Simulation summary

Within rigid-ion Morse (force field), Al2 O6 Sr1 Ti1 [No. 121] (remark: doubtful: it relaxed to a cell whose proportions differ from the given one's by over 8%) is found to have a unit cell volume of 211.0 Å³, a number of formula units Z of 2 and a volume per atom of 10.55 Å³. Within r²SCAN, WMoGeSi3 [P4mm] is found to have a unit cell volume of 82.77 Å³, a number of formula units Z of 1 and a volume per atom of 13.80 Å³. BaSm2Ti4O12 [Pm] was studied in LDA, where its unit cell volume equals 1994 Å³, its number of formula units Z equals 9 and its volume per atom equals 11.66 Å³. Si3C13 [P2] was studied in r2SCAN+rVV10, where its unit cell volume (16 atoms) equals 140.8 Å³ and its volume per atom equals 8.800 Å³. ordered SnS0.5Se0.5 [No. 31] was studied in LDA, where its unit cell volume equals 194.7 Å³ and its number of atoms in the cell equals 8. La2 Mg1 O6 Si1 [No. 148] was studied in MACE-MPA-0 (machine-learned potential), where its unit cell volume (hexagonal axes, 30 atoms) equals 339.3 Å³. Within HSEsol, CsSnBrCl2 [P4/mmm] is found to have a unit cell volume of 176.1 Å³ and a number of formula units Z of 1. FeNi2Pd3 [Cmmm] was studied in r²SCAN, where its unit cell volume equals 157.7 Å³, its number of atoms in the cell equals 12 and its volume per atom equals 13.14 Å³. CaCl2-type CaBr2 [Pnnm] was studied in PBEsol, where its unit cell volume (Z = 2) equals 191.2 Å³. F6 In1 Tl2 V1 [No. 225] was studied in PET-OMat-S (machine-learned potential), where its unit cell volume equals 764.0 Å³, its number of atoms in the cell equals 40 and its volume per atom equals 19.10 Å³. Within PBEsol, wurtzite AlP [P63mc] is found to have a unit cell volume (Z = 2) of 81.78 Å³. Within PBE, Hf1 Mo1 Ti1 [No. 63] is found to have a unit cell volume (Z = 8) of 437.8 Å³. cubic perovskite CsCaCl3 [Pm-3m] was studied in r2SCAN+rVV10, where its unit cell volume equals 155.0 Å³ and its number of atoms in the cell equals 5. Within PBE, TaNbO5 [Cmmm] is found to have a unit cell volume (Z = 4) of 537.3 Å³. Within OFR2, C2 Lu3 [No. 164] is found to have a unit cell volume of 91.75 Å³, a number of formula units Z of 1 and a volume per atom of 18.35 Å³. Within r²SCAN, CsCa2BiO5 [Immm] is found to have a unit cell volume (Z = 2) of 290.1 Å³ and a volume per atom of 16.12 Å³. H2 S6 Sb1 Ta1 [No. 146] was studied in LDA (remark: doubtful: it relaxed to a cell whose proportions differ from the given one's by over 8%), where its unit cell volume (hexagonal axes, Z = 3) equals 493.5 Å³. 413 MAX phase Ti4AlN3 was studied in r2SCAN+D3(BJ), where its unit cell volume equals 177.4 Å³ and its number of formula units Z equals 2. Ag1 Ca1 Ge1 [No. 194] was studied in PET-OMat-S (machine-learned potential), where its unit cell volume equals 133.5 Å³, its number of atoms in the cell equals 6 and its volume per atom equals 22.24 Å³. Within r2SCAN+rVV10, K1 Sb1 Sn3 Te5 [No. 160] is found to have a unit cell volume (hexagonal axes) of 999.0 Å³ and a number of formula units Z of 3. Cu1 Nb2 Sb3 [No. 115] was studied in PBEsol, where its unit cell volume equals 115.9 Å³ and its number of formula units Z equals 1. Within LDA, Pt is found to have a unit cell volume of 58.86 Å³ and a number of atoms in the cell of 4. Au1 Ti1 Zn2 [No. 123] was studied in r2SCAN+SOC, where its unit cell volume (4 atoms) equals 61.89 Å³. Within HSE06, ZnInPSe [R3m] is found to have a unit cell volume (hexagonal axes) of 294.7 Å³ and a number of formula units Z of 3. Within r2SCAN+rVV10, Ba1 In1 Na1 Sb2 [No. 119] is found to have a unit cell volume (Z = 2) of 316.4 Å³ and a volume per atom of 31.64 Å³. TbPO4 [I41/amd] was studied in SCAN, where its unit cell volume equals 286.6 Å³ and its number of formula units Z equals 4. Within MACE-MPA-0+D3(BJ) (machine-learned potential), Sr2HfTiO6 [P4/mmm] is found to have a unit cell volume of 130.4 Å³, a number of formula units Z of 1 and a volume per atom of 13.04 Å³. Within vdW-DF2, LiH [Fm-3m] is found to have a unit cell volume (Z = 4) of 65.60 Å³ and a volume per atom of 8.200 Å³. Br2 Cl1 Cs3 [No. 187] was studied in LDA, where its unit cell volume equals 246.7 Å³, its number of atoms in the cell equals 6 and its volume per atom equals 41.12 Å³. Within RPBE, trirutile ZnTa2O6 is found to have a unit cell volume (Z = 2) of 217.8 Å³. In6 Pt3 Rh2 [No. 123] was studied in PBE, where its unit cell volume (Z = 1) equals 208.6 Å³. Within r²SCAN, F6 Ga1 K2 Li1 [No. 225] is found to have a unit cell volume of 496.4 Å³, a number of atoms in the cell of 40 and a volume per atom of 12.41 Å³.